C10H11NO3S (space group P-1, No. 2)
functional: r²SCAN+rVV10
elastic constant (C44): 8.2 GPa
elastic constant (C55): 4.9 GPa
elastic constant (C66): 6.4 GPa
elastic constant (C14): -0.4 GPa
elastic constant (C15): 0.0 GPa
elastic constant (C16): 0.1 GPa

BaPtIn (space group P2_13, No. 198)
functional: r²SCAN
elastic constant (C11): 60.3 GPa
elastic constant (C12): 40.1 GPa
elastic constant (C44): 9.9 GPa

SrMg3Pt (space group P21/m)
functional: r²SCAN
elastic constant (C11): 65.6 GPa
elastic constant (C12): 16.9 GPa
elastic constant (C13): 27.7 GPa
elastic constant (C22): 59.7 GPa
elastic constant (C23): 28.6 GPa
elastic constant (C33): 75.6 GPa

Cs2IrF6 (space group P-3m1, No. 164)
functional: r²SCAN
elastic constant (C11): 46.0 GPa
elastic constant (C12): 22.0 GPa
elastic constant (C13): 16.6 GPa
elastic constant (C33): 31.7 GPa
elastic constant (C44): 11.9 GPa
elastic constant (C14): -2.4 GPa

Bi4(P2Se6)3 (space group P-1, No. 2)
functional: r²SCAN+rVV10
elastic constant (C24): -1.2 GPa
elastic constant (C25): -1.2 GPa
elastic constant (C26): 0.0 GPa
elastic constant (C34): 1.4 GPa
elastic constant (C35): -0.6 GPa
elastic constant (C36): 0.2 GPa

Sc2ZrB6 (space group P6/mmm)
functional: r²SCAN
elastic constant (C11): 534 GPa
elastic constant (C12): 48.9 GPa
elastic constant (C13): 83.2 GPa
elastic constant (C33): 413 GPa
elastic constant (C44): 214 GPa

Sr2LaPd4Ge4 (space group Immm, No. 71)
functional: r²SCAN
elastic constant (C11): 108 GPa
elastic constant (C12): 54.6 GPa
elastic constant (C13): 63.3 GPa
elastic constant (C22): 139 GPa
elastic constant (C23): 80.4 GPa
elastic constant (C33): 149 GPa

ludlamite (Fe3(PO4)2·4H2O)
functional: r²SCAN+U
elastic constant (C46): -5.0 GPa